| crystal | symmetry | functional | remark | result |
|---|---|---|---|---|
| triclinic HfSTe | P1̄ | r2SCAN+D3(BJ) | - | unit cell volume 160.9 Å³; number of atoms in the cell 6; volume per atom 26.82 Å³ |
| Ca8SnN2 | Immm | optB86b-vdW | - | unit cell volume 601.7 Å³; number of formula units Z 2 |
| orthorhombic K₂TlCl₃ | Immm | MACE-MPA-0 (machine-learned potential) | - | unit cell volume (Z = 2) 405.5 Å³; volume per atom 33.79 Å³ |
| cubic TiRe₂Al | Fm3̄m | r2SCAN | - | unit cell volume 232.8 Å³; number of atoms in the cell 16; volume per atom 14.55 Å³ |
| monoclinic Sc₅GeS₅ | C2/m | r2SCAN | - | unit cell volume (22 atoms) 436.8 Å³; volume per atom 19.85 Å³ |
| rhombohedral TlMo₆S₈ | R3̄ | r2SCAN | - | unit cell volume (hexagonal axes, Z = 3) 887.4 Å³ |
| trigonal CdZn₇Te₈ | P3m1 | HSE06 | - | unit cell volume (16 atoms) 476.5 Å³ |
| orthorhombic CaFeBO₄ | Ccc2 | PBE+U | - | unit cell volume (Z = 8) 790.2 Å³; volume per atom 14.11 Å³ |
| rhombohedral HfCoNiSi₃ | R3m | HSE06 | - | unit cell volume (hexagonal axes, Z = 3) 258.6 Å³; volume per atom 14.36 Å³ |
| trigonal MnNiPdSe₆ | P312 | SCAN+rVV10 | not the ground state | unit cell volume (Z = 1) 178.2 Å³ |
| orthorhombic Ca₂AuSi₂ | Immm | r2SCAN | - | unit cell volume 213.6 Å³; number of formula units Z 2 |
| RuCu4Ni4 | I4/mmm | HSE06 | - | unit cell volume 216.0 Å³; number of atoms in the cell 18 |
| triclinic CuTaO₃ | P1̄ | r2SCAN | - | unit cell volume (10 atoms) 128.2 Å³; volume per atom 12.82 Å³ |
| tetragonal TmAgF₄ | P4/nbm | r2SCAN | - | unit cell volume 166.0 Å³; number of formula units Z 2 |
| trigonal SnGe₂Cl₄ | P3̄m1 | HSEsol | - | unit cell volume (7 atoms) 213.5 Å³ |
| rhombohedral RbRu₂O₈ | R3̄m | r2SCAN | - | unit cell volume (hexagonal axes, Z = 3) 573.5 Å³ |
| trigonal Cs₂TeO₃ | P321 | r2SCAN | - | unit cell volume 319.4 Å³; number of formula units Z 2 |
| tetragonal RhS₂ | P4₂/mnm | vdW-DF-cx | - | unit cell volume (Z = 2) 104.2 Å³ |
| rhombohedral Sc₃SbTe₂ | R3̄m | r2SCAN+rVV10 | - | unit cell volume (hexagonal axes) 455.4 Å³; number of atoms in the cell 18; volume per atom 25.30 Å³ |
| Ta4TiVFe2 | P4/mmm | r2SCAN | - | unit cell volume 121.2 Å³; number of atoms in the cell 8 |
| orthorhombic BaSi | Cmcm | revPBE | - | unit cell volume 260.5 Å³; number of formula units Z 4 |
| rhombohedral In₂SnSb | R3m | r2SCAN | - | unit cell volume (hexagonal axes) 351.1 Å³; number of atoms in the cell 12; volume per atom 29.26 Å³ |
| orthorhombic Hf₃TiN₂ | Amm2 | PBE | - | unit cell volume 176.6 Å³; number of atoms in the cell 12 |
| cubic IrAu₃ | Pm3̄m | PBEsol | - | unit cell volume (4 atoms) 64.80 Å³; volume per atom 16.20 Å³ |